TiPtCo₂ in No. 11 was studied in GGA-PBEsol, where its unit cell volume (Z = 2) equals 100.4 Å³. Within GGA-PBEsol, Mo₆C₂AsP in No. 38 is found to have a unit cell volume (Z = 2) of 259.5 Å³. GdRhTl₅ in No. 123 was studied in r²SCAN, where its volume of the conventional unit cell equals 174.4 Å³ and its number of formula units Z equals 1. Within BEEF-vdW, Ga₃BN₄ in No. 215 is found to have a cell volume of 81.12 Å³ and a number of formula units Z of 1. BaEr2Te4 in Pnma was studied in r²SCAN+rVV10, where its volume of the unit cell equals 967.1 Å³ and its number of atoms in the cell equals 28. YIn3Ir4O14 in R-3m was studied in SevenNet-l3i5 (machine-learned potential), where its unit-cell volume (hexagonal axes) equals 784.6 Å³ and its number of atoms in the cell equals 66. Within GGA-PBEsol, Mg₄Sn₂S₃Se₃ in No. 8 is found to have a unit cell volume of 507.6 Å³ and a number of atoms in the cell of 24. Within r²SCAN+D3(BJ)-ATM+SOC, TiNb₂Al in No. 131 is found to have a volume of the conventional unit cell (8 atoms) of 135.8 Å³.